First-principles data

According to PET-OMAD-S (machine-learned potential), Ag2AuSn in P3m1 has a conventional cell volume of 75.22 Å³, a number of atoms in the cell of 4 and a volume per atom of 18.80 Å³.
According to SevenNet-l3i5 (machine-learned potential), CaSnHf2O6 in P4/mmm has a conventional cell volume of 140.1 Å³ and a number of formula units Z of 1.